Simulation summary

crystal, symmetry, functional, cell volume [Å³], number of atoms in the cell
B2 YZn, Pm-3m, DFT-r2SCAN, 45.36, 2